{"formula": "BaMgFe4O8", "sg": "P-31m", "case": "start: r²SCAN", "xc": "G0W0 from r2SCAN", "G₀W₀(r²SCAN) bandgap [eV]": 4.20, "smallest same-spin direct gap from G0W0 on top of r²SCAN [eV]": 4.20, "spin splitting of the conduction band edge (r2SCAN+G0W0) [eV]": 0.00, "valence band edge spin splitting (G0W0 on r2SCAN) [eV]": 0.00}